AlBa (space group R-3m) was studied in optB86b-vdW, where its unit-cell volume (hexagonal axes) equals 483.5 Å³ and its number of formula units Z equals 6. Ag (space group Fm-3m) was studied in PET-OMAD-S (machine-learned potential), where its cell volume V equals 66.40 Å³ and its number of atoms in the cell equals 4. Ga2PtTe4 (space group P-3m1) was studied in HSE06+D3, where its volume of the unit cell equals 181.4 Å³, its number of formula units Z equals 1 and its volume per atom equals 25.91 Å³. ZnCu2SiSe2Te2 (space group Fmm2) was studied in GGA-PBEsol, where its unit cell volume (Z = 4) equals 745.4 Å³. Within r²SCAN, TiTe2 (space group Pa-3) is found to have a cell volume V (12 atoms) of 332.4 Å³. Within PBE+D3, AlInAsSb (space group P3m1) is found to have a cell volume of 116.1 Å³, a number of formula units Z of 1 and a volume per atom of 29.03 Å³. WVSi2 (space group Pmmm) was studied in SCAN, where its conventional cell volume (Z = 1) equals 53.59 Å³. Within r2SCAN+rVV10, Zn2GaO6As (space group P21/m) is found to have a cell volume (40 atoms) of 426.4 Å³. Within r²SCAN, WMo2Ta3B6 (space group C2) is found to have a volume of the conventional unit cell of 258.1 Å³ and a number of formula units Z of 2. Within rSCAN, Mg2Ge2C2SeS (space group Fmm2) is found to have a conventional cell volume of 556.4 Å³ and a number of atoms in the cell of 32. TiZrBa2O6 (space group Fm-3m) was studied in r²SCAN, where its cell volume equals 550.5 Å³ and its number of formula units Z equals 4. SnNpCl5 (space group P21/m) was studied in r2SCAN+rVV10, where its unit cell volume equals 388.2 Å³ and its number of formula units Z equals 2. Within r²SCAN, KGaPo2 (space group I4/mcm) is found to have a cell volume V of 560.8 Å³ and a number of atoms in the cell of 16. Within GGA-PBEsol, GeSi2 (space group Imm2) is found to have a volume of the unit cell of 250.1 Å³, a number of formula units Z of 4 and a volume per atom of 20.84 Å³. Within GGA-PBEsol, Zn2SiSeS3 (space group P1) is found to have a unit cell volume of 141.7 Å³ and a number of atoms in the cell of 7. Within r²SCAN, YCo3Ga2 (space group Cmmm) is found to have a volume of the conventional unit cell (12 atoms) of 179.8 Å³. Zn2Ca2PbSrS6 (space group Amm2) was studied in GGA-PBEsol, where its unit cell volume (24 atoms) equals 540.1 Å³ and its volume per atom equals 22.50 Å³. Within HSE, CaFe2O4-type In2SrO4 is found to have a unit-cell volume of 370.4 Å³, a number of atoms in the cell of 28 and a volume per atom of 13.23 Å³. Within r2SCAN+rVV10, NbO (space group Pm-3m) is found to have a unit-cell volume (Z = 3) of 74.59 Å³ and a volume per atom of 12.43 Å³. Within GGA-PBE, Al4PSb3 (space group Pmm2) is found to have a cell volume V (8 atoms) of 221.1 Å³. Within r²SCAN, Ac2Sr6O9 (space group P-31m) is found to have a unit-cell volume (17 atoms) of 319.6 Å³. Within r2SCAN+U, UCs3Cl7 (space group Cm) is found to have a volume of the unit cell of 847.2 Å³, a number of formula units Z of 2 and a volume per atom of 38.51 Å³. Within r²SCAN, Sr2Ge (space group Fm-3m) is found to have a unit cell volume (Z = 4) of 447.8 Å³. Within r²SCAN, SrCa2Ga2Al2 (space group R-3m) is found to have a unit cell volume (hexagonal axes, 21 atoms) of 545.8 Å³ and a volume per atom of 25.99 Å³.